First-principles data

PBE+D3(BJ) run on orthorhombic CdNiO4 (Amm2, orthorhombic) finished: volume of the unit cell (Z = 2) = 129.5 Å³
PET-OMat-S (machine-learned potential) run on NbWCoCu (Pmm2) finished: volume of the unit cell (4 atoms) = 56.26 Å³
HSEsol+SOC run on rhombohedral ordered In0.625Al0.375Sb (R3m, rhombohedral) finished: volume of the unit cell (hexagonal axes, 48 atoms) = 1532 Å³
r2SCAN+rVV10 run on monoclinic CsSb2 (C2/m, monoclinic) finished: volume of the unit cell = 477.0 Å³, number of formula units Z = 4, volume per atom = 39.75 Å³
PET-OMat-S (machine-learned potential) run on orthorhombic Pd3Rh (Pmmm, orthorhombic) finished: volume of the unit cell (Z = 1) = 59.91 Å³, volume per atom = 14.98 Å³
HSEsol run on monoclinic ordered CdAs0.5P0.5 (P2_1/c, monoclinic) finished: volume of the unit cell = 351.2 Å³, number of atoms in the cell = 16
Stillinger-Weber (force field) run on orthorhombic Hg2Cd2SeTe3 (Fmm2, orthorhombic) finished: volume of the unit cell = 1033 Å³, number of formula units Z = 4, volume per atom = 32.27 Å³
r²SCAN run on monoclinic Pb2NaSbTe4 (C2/m, monoclinic) finished: volume of the unit cell (16 atoms) = 535.4 Å³, volume per atom = 33.46 Å³
r2SCAN0 run on orthorhombic GdSi (gadolinium monosilicide) (Pnma, orthorhombic) finished: volume of the unit cell (Z = 4) = 178.2 Å³, volume per atom = 22.28 Å³
MEAM (force field) run on orthorhombic CoFe3 (Pmmn, orthorhombic) finished: volume of the unit cell = 93.14 Å³, number of atoms in the cell = 8
vdW-DF run on rhombohedral ZnMo2C (R-3m, rhombohedral) finished: volume of the unit cell (hexagonal axes, 12 atoms) = 167.1 Å³
GGA-PBEsol run on In3AlP3As (Amm2) finished: volume of the unit cell (16 atoms) = 395.1 Å³
r²SCAN run on cubic ZnCuAuHf (F-43m, cubic) finished: volume of the unit cell (16 atoms) = 256.1 Å³, volume per atom = 16.01 Å³
GFN1-xTB (tight binding) run on orthorhombic CSi5 (C222, orthorhombic) finished: volume of the unit cell = 429.1 Å³, number of atoms in the cell = 24, volume per atom = 17.88 Å³
DFT-LDA run on rhombohedral Ba4As2BrI (R-3m, rhombohedral) finished: volume of the unit cell (hexagonal axes) = 894.8 Å³, number of formula units Z = 3, volume per atom = 37.28 Å³
PET-MAD-S 1.6+D3(BJ) (machine-learned potential) run on 2H-tin disulfide (P-3m1, trigonal) finished: volume of the unit cell = 68.67 Å³, number of atoms in the cell = 3